Simulation summary

RbScCr2O8 in C2/m, neutral Sc vacancy, 48-atom cell
functional: DFT-r2SCAN
remark: doubtful: the cell, or its vacuum, may be too small for this result
mean outward shift of the defect site's first shell of neighbours: 0.297 Å
largest shift of a host atom: 1.235 Å

AuRhHf4 in P4/mmm, #123, Hf_{Rh}[0] defect, 24-atom simulation cell
functional: DFT-r2SCAN
mean outward shift of the defect site's first shell of neighbours: 0.067 Å
largest shift of a host atom: 0.067 Å

tavorite FeLiSO4F in P-1, #2, V_{Fe}[0] defect (site 1 of 2), 32-atom simulation cell
functional: DFT-r2SCAN
mean outward shift of the defect site's first shell of neighbours: 0.088 Å
largest shift of a host atom: 0.930 Å

VAgSrTe3 in P21/m, #11, Vac_{V}[0] defect, 24-atom simulation cell
functional: DFT-r2SCAN
mean outward shift of the defect site's first shell of neighbours: 0.147 Å
largest shift of a host atom: 0.255 Å